r²SCAN, against HSE06's band edges predicts that N on O's site in Sr2HfO4 (P42/ncm) has a classical energy barrier to non-radiative capture at the defect of 0.74 eV.